A sheet of WMoSe3Te [Pmc21] (2 layers) was studied in PBE+D3(BJ), where its energy of cleavage equals 0.60 J m-2.

A sheet of ZrTiSe4 [P2/m, No. 10] (2-layer stack) was studied in LDA, where its energy of cleavage equals 0.28 J m-2.

A sheet of AlB3P4 [C2/m, No. 12] (layer number N = 1) was studied in rVV10, where its energy of cleavage equals 0.37 J m-2.

A sheet of Sn2AsPCl2 [Pm] (1 layer) was studied in r²SCAN+D3(BJ), where its energy of cleavage equals 0.24 J m-2.

Within PBE+D3(BJ), a sheet of AlCl3 [C2/m, No. 12] (2-layer stack) is found to have an energy of cleavage of 0.19 J m-2.

Within r²SCAN+rVV10, a sheet of graphite (C) [P63/mmc] (4 layers) is found to have an energy of cleavage of 0.42 J m-2.

A sheet of Cd2ZnCl6 [C2/m, No. 12] (layer number N = 1) was studied in PBE+D3(BJ), where its energy of cleavage equals 0.19 J m-2.

Within PET-MAD-S 1.6+D3(BJ) (machine-learned potential), a sheet of YLuCl6 [C2, No. 5] (3-layer stack) is found to have an energy of cleavage of 0.17 J m-2.